Computed values

Calculations on As0.25Sb0.32Te0.43 glass with r²SCAN with HSE06's shift (remark: a learned potential made the glass) yield a real part of the refractive index at 1550 nm of 5.145.
With r²SCAN with HSE06's shift, we obtain for Ge0.24Si0.21Sb0.24Te0.31 glass (remark: a learned potential made the glass) a real part of the refractive index at 1550 nm of 4.334.
With r²SCAN with HSE06's shift, we obtain for As0.27Te0.18Se0.47S0.08 glass (remark: a learned potential made the glass) a real part of the refractive index at 1550 nm of 3.119.
With r²SCAN with HSE06's shift, we obtain for Ge0.09Sb0.4Te0.51 glass (remark: a learned potential made the glass) a real part of the refractive index at 1550 nm of 5.368.
With r²SCAN with HSE06's shift, we obtain for Ga0.2Ge0.28Si0.21Te0.31 glass (remark: a learned potential made the glass) a real part of the refractive index at 1550 nm of 4.332.
With r²SCAN with HSE06's shift, we obtain for Sb0.35Te0.42Se0.23 glass (remark: a learned potential made the glass) a real part of the refractive index at 1550 nm of 4.366.
Calculations on Ge0.11As0.18Se0.29S0.42 glass with r²SCAN with HSE06's shift (remark: a learned potential made the glass) yield a real part of the refractive index at 1550 nm of 2.358.
With r²SCAN with HSE06's shift, we obtain for Sb0.19Te0.65S0.16 glass (remark: a learned potential made the glass) a real part of the refractive index at 1550 nm of 4.567.